{"formula": "cubic Lu₂O₃", "xc": "G0W0 from r²SCAN", "calculated excess of the least direct gap over the band gap by G0W0, before the exciton [eV]": 0.00}